At the PBE level, cubic Laves phase TaCo2 shows a unit cell volume of 304.1 Å³ and a number of formula units Z of 8. According to r2SCAN, Pd2Pb (P63/mmc, hexagonal) has a unit cell volume (6 atoms) of 108.2 Å³ and a volume per atom of 18.03 Å³. According to r2SCAN, WFe2Al (P4/mmm, tetragonal) has a unit cell volume (Z = 1) of 48.73 Å³ and a volume per atom of 12.18 Å³. According to r2SCAN, YZn4Si2 (Cmmm, orthorhombic) has a unit cell volume (Z = 2) of 229.7 Å³. According to MACE-MPA-0 (machine-learned potential), BaPtSb2 (P2/m, monoclinic) has a unit cell volume of 123.3 Å³ and a number of formula units Z of 1. According to r2SCAN+rVV10, C11H12CoN2O4 (P-1, triclinic) has a unit cell volume of 535.2 Å³, a number of formula units Z of 2 and a volume per atom of 8.920 Å³. According to optB88-vdW, Tl4GeSb2Te (I-42m, tetragonal) has a unit cell volume (Z = 2) of 619.4 Å³. According to PBEsol, BaAg4La (F-43m, cubic) has a unit cell volume (24 atoms) of 559.5 Å³.